Calculated properties

Ba4BiP (P4/mmm)
functional: r2SCAN+rVV10
avg. Im ε_inter for λ from 800 to 2500 nm: 4.4

Y3CuSnS7 (P63)
functional: r2SCAN+SOC
S (undoped, τ ∝ 1/DOS, 900 K): -771 μV K⁻¹

ZnInGaO4 (R3m), Si on Ga's site, in the growth that favours it most
functional: r2SCAN with HSE06 band edges
remark: further charges may be stable
charge-state +1 formation energy (EF at the VB maximum): -1.98 eV
charge-state 0 formation energy (EF at the VB maximum): 1.00 eV

ZnFeSi2O6 (C2/c), 600 K
functional: r2SCAN+U
median vg (heat carriers, highest-κ direction): 2.5 km s⁻¹
median τph (heat carriers, highest-κ direction): 2.2 ps

EuTiO3Cl, (100)-oriented slab, thickness of about 9 Å, with substitution of the outermost O by S
functional: HSE06
largest local magnetic moment (spin contribution): 6.018 μB

Ho3Ir (Pnma)
functional: r2SCAN
DOS at EF with SOC: 0.78 per eV per atom

Au2HfIn (Fm-3m)
functional: r2SCAN
average partial charge on gold by Bader partitioning: -1.18 e
average partial charge on hafnium by Bader partitioning: 1.80 e
average partial charge on indium by Bader partitioning: 0.55 e

VRuAs (F-43m)
functional: r2SCAN
maximum Pockels coefficient r_max: 1.27 pm/V
largest product of the cubed refractive index and the Pockels coefficient: 163 pm/V
maximum electro-optic figure of merit n³r/ε (ε along the field): 3.63 pm/V
RI: 5.044

YAg2ScO4 (P-3m1), mobile holes (h⁺)
functional: HSE06+SOC
900 K Seebeck coefficient when doped to 1e+18 carriers per cubic centimeter: 862 μV K⁻¹
900 K Seebeck coefficient when doped to 1e+19 carriers per cubic centimeter: 664 μV K⁻¹
900 K Seebeck coefficient when doped to 1e+20 carriers per cubic centimeter: 465 μV K⁻¹
900 K Seebeck coefficient when doped to 1e+21 carriers per cubic centimeter: 266 μV K⁻¹

Sc6GeP2Te3 (C2/m)
functional: r2SCAN
wavelength of the reflectance dip: 450 nm
R_min at the reflectivity dip: 35 %

C16H11MnN4O3 (P-1)
functional: HSE06
calculated E_gap: 3.5 eV

MgAl2Se4 (I-4), arsenic on the selenium site (AsSe), 1 out of 20
functional: r2SCAN
ΔE_sub: 2.2 eV

AgSnSb (F-43m)
functional: r2SCAN
isotropic aggregate VP: 3.098 km s⁻¹
transverse acoustic velocity vT in polycrystalline form: 0.876 km s⁻¹
θD^el: 100.1 K

Sr2CaSn3O9 (Pm)
functional: r2SCAN
CBM effective mass: 0.38 m0

zircon-type ScPO4 (I41/amd), temperature: 300
functional: Boltzmann equation in the hybrid HSE06
directionally averaged HSE06 κL at 300 K: 15.2 W/mK
LTC in the most thermally resistive direction at 300 K from the phonon Boltzmann equation at the HSE06 level: 12.85 W/mK
κL,max/κL,min at 300 K (HSE06, BTE): 1.54
HSE06 mean relative line width of the phonon modes at 300 K from the Peierls-Boltzmann equation: 1.12 %
relative coherence contribution to the lattice thermal conductivity at 300 K (BTE, HSE06): 4.06 %

Rb2Bi(ClO4)5 (P-1)
functional: r2SCAN shifted to the HSE06 gap+SOC
long-wavelength limit of the optical refractive index n∞: 1.64
electronic dielectric constant: 2.70
index of refraction at 589 nm: 1.66
optical birefringence (λ → ∞): 0.031
birefringence value (Δn) at λ = 589 nm: 0.033
constringence: 45